DFT results

r2SCAN+rVV10 predicts that cubic TiW (100) [bcc (100)] on an orthorhombic MgB₄ (101) substrate has a shortest distance across the interface of 2.29 Å and an interfacial dipole of 1.25 eV.
r2SCAN+rVV10 predicts that bcc Ta (110) on an α-Li₃N (10-10) substrate has a shortest distance across the interface of 1.98 Å and an interfacial dipole of 3.68 eV.
r2SCAN+rVV10 gives tetragonal TiAl₃ (112) on a rhombohedral LiNbO₃ (11-20) substrate a shortest distance across the interface of 1.80 Å and an interfacial dipole of -0.21 eV.
r2SCAN+rVV10 predicts that hexagonal NbAu₂ (11-20) on a tetragonal Cu₂CdSiTe₄ (001) substrate has a shortest distance across the interface of 2.50 Å and an interfacial dipole of 0.74 eV.
r2SCAN+rVV10 predicts that Pn-3m Cu2O(110) on Fd-3m C(110) has a shortest distance across the interface of 1.99 Å.
r2SCAN+rVV10 gives cubic Cu₃VS₄ (110) on a monoclinic Zn₂V₂O₇ (021) substrate a shortest distance across the interface of 1.86 Å and an interfacial dipole of -0.908 eV.
r2SCAN+rVV10 gives tetragonal Hf₅Te₄ (110) on a trigonal AgScSe₂ (10-14) substrate a shortest distance across the interface of 2.52 Å and an interfacial dipole of -2.53 eV.
r2SCAN+rVV10 predicts that Fm-3m Rh2P(111) on Cccm SrGa2Te4(110), fit 2 has a shortest distance across the interface of 2.44 Å and an interfacial dipole of 0.0927 eV.
r2SCAN+rVV10 predicts that Fm-3m Au(100) on Fm-3m ScN(100) has a shortest distance across the interface of 2.33 Å and an interfacial dipole of 1.60 eV.
r2SCAN+rVV10 gives SiO₂ (100) [P4₁2₁2] on a CaFe2O4-type SrIn₂O₄ (001) substrate a shortest distance across the interface of 1.65 Å.
r2SCAN+rVV10 predicts that Fm-3m Co2FeAl(111) on P-3m1 BaMg2Sb2(0001) has a shortest distance across the interface of 2.49 Å and an interfacial dipole of 0.802 eV.
r2SCAN+rVV10 gives tetragonal Ta₃B₂ (100) on a tetragonal Sr₂ZnN₂ (110) substrate a shortest distance across the interface of 1.98 Å and an interfacial dipole of 2.05 eV.